When intermetallic Ag5GaAl6 (space group C2/m, #12) is calculated with r²SCAN, the CIE 1976 lightness is 89, the colour parameter a* is 3, the yellowness (b*) is 0.00 and the chroma in the CIE L*a*b* colour space is 4. When Zr3Al5 (space group Pmmm) is calculated with r²SCAN, the CIE 1976 lightness is 77, the colour parameter a* is 1, the yellowness (b*) is 1 and the chroma in the CIE L*a*b* colour space is 1. When intermetallic SrRhIn2Al2 (space group Pmma, #51) is calculated with r²SCAN, the CIE 1976 lightness is 81, the colour parameter a* is -3, the yellowness (b*) is -2 and the chroma in the CIE L*a*b* colour space is 3. We ran r²SCAN on Y8NSe3S3 (space group R-3m, #166) and found that its CIE 1976 lightness is 75, its colour parameter a* is 7, its yellowness (b*) is 10 and its chroma in the CIE L*a*b* colour space is 12.